Bi2ZnMnO6 (R3) / r2SCAN+U / highest phonon frequency 662 cm-1 / highest longitudinal phonon frequency at gamma 660 cm-1 / mean phonon frequency 305 cm-1 / Debye temperature of the mean phonon frequency 585 K / widest phonon gap 29 cm-1 / zero point energy 56.7 meV/atom
Na2CrHfS4 (P2/m) / r²SCAN / formation energy -1.5 eV per atom
La5In3S (P-1) / r²SCAN / hydrostatic bulk modulus 44.6 GPa
WMo2Te6 (P-6m2), neutral tellurium vacancy defect (site 3 of 3), simulation box of 36 atoms / r2SCAN+rVV10 / computed widest gap near the Fermi level 0.331 eV / computed gap between filled and empty levels 0.331 eV
YGa2 (I41/amd) / r²SCAN / elastic constant C33 197.6 GPa / elastic constant C44 58.61 GPa / Poisson's ratio (Hill average) 0.223 / longitudinal speed of sound in a polycrystal 5.130 km/s / transverse speed of sound in a polycrystal 3.062 km/s / elastic Debye temperature 366.6 K
CaIn4SnSe8 (R3m) / r2SCAN+rVV10 / unscreened plasma energy of free electrons 1.79 eV / least unscreened plasma energy over polarisations 1.66 eV / lowest plasmon 15.16 eV / interband onset 0.53 eV / sunlight absorbed by an opaque piece 75 % / daylight through a 10 nm film 66 %
AcPdIrO6 (P-31c) / r²SCAN / volume 14 Å³ per atom
Li3DySb2 (P-3m1), dysprosium self-interstitial, growth conditions giving the lowest defect formation energy / r2SCAN with HSE06 band edges / formation energy with Fermi level at valence band top (charge +3) 1.44 eV / formation energy with Fermi level at valence band top (charge +2) 1.51 eV / formation energy with Fermi level at valence band top (charge +1) 1.60 eV / formation energy with Fermi level at valence band top (charge 0) 1.72 eV